compound & symmetry & case & functional & remark & result \\
\hline
Ba$_{2}$SrO$_{3}$ & Immm, orthorhombic & Li-for-Sr substitution & r2SCAN with HSE06 band edges & - & photoluminescence linewidth at room temperature for recombination of a conduction-band electron with the defect in charge state 0 0.49 eV \\
monoclinic GaAlO3 & C2/m & Mg on Al's site & HSE06 & further charges may be stable & photoluminescence linewidth at room temperature for recombination of a conduction-band electron with the defect in charge state 0 0.75 eV \\
ordered AlSb$_{0.75}$As$_{0.25}$ & P$\bar{4}$3m, cubic & Sb vacancy & r2SCAN+rVV10 with HSE06 band edges & further charges may be stable & photoluminescence linewidth at room temperature for recombination of a conduction-band electron with the defect in charge state +1 0.35 eV \\
YAlTeO$_{6}$ & P$\bar{3}$1c, trigonal & Sb-for-Te substitution & r2SCAN with HSE06 band edges & further charges may be stable & photoluminescence linewidth at room temperature for recombination of a conduction-band electron with the defect in charge state 0 0.72 eV \\
Sr$_{2}$InTaO$_{6}$ & I4/m, tetragonal & Ti-for-Ta substitution & r2SCAN with HSE06 band edges & further charges may be stable; The perfect crystal gains by a distortion that a defect or a carrier set off in another calculation, so it is probably unstable at 0 K, and these numbers are for the undistorted form & photoluminescence linewidth at room temperature for recombination of a conduction-band electron with the defect in charge state 0 0.63 eV \\
ordered Cd$_{0.25}$Zn$_{0.75}$O & Pmn2$_{1}$, orthorhombic & O vacancy, Wyckoff position 2a (0, 0.8, 0.13) & r2SCAN with HSE06 band edges & further charges may be stable & full width at half maximum of the emission band at room temperature for hole capture at charge 0 0.44 eV \\
BaPtCl$_{6}$ & C2/c, monoclinic & Na-for-Ba substitution & r2SCAN+rVV10 with HSE06 band edges & further charges may be stable & photoluminescence linewidth at room temperature for recombination of a conduction-band electron with the defect in charge state 0 0.47 eV \\
Tl$_{2}$GeSe$_{3}$ & P$\bar{1}$, triclinic & Mn-for-Ge substitution & r2SCAN+rVV10 with HSE06 band edges & - & photoluminescence linewidth at room temperature for recombination of a conduction-band electron with the defect in charge state -1 0.37 eV \\
SbO(AsO$_{4}$) & P2$_{1}$2$_{1}$2$_{1}$, orthorhombic & Sb-on-As antisite defect & r2SCAN with HSE06 band edges & - & photoluminescence linewidth at room temperature for recombination of a conduction-band electron with the defect in charge state +1 0.66 eV \\
Sr$_{2}$PO$_{3}$N & Pnma, orthorhombic & Er-for-Sr substitution, on the 4c site with fractional coordinates (0.01, 0.25, 0.2) & r2SCAN with HSE06 band edges & further charges may be stable & full width at half maximum of the emission band at room temperature for hole capture at charge 0 0.68 eV \\
Sc$_{2}$SeS$_{2}$ & Immm, orthorhombic & Zr-for-Sc substitution & r2SCAN with HSE06 band edges & - & full width at half maximum of the emission band at room temperature for hole capture at charge 0 0.27 eV \\
La$_{4}$Si$_{2}$O$_{7}$S$_{3}$ & I4$_{1}$/amd, tetragonal & S vacancy, Wyckoff position 4a (0, 0.75, 0.12) & r2SCAN with HSE06 band edges & further charges may be stable & full width at half maximum of the emission band at room temperature for hole capture at charge +1 0.50 eV \\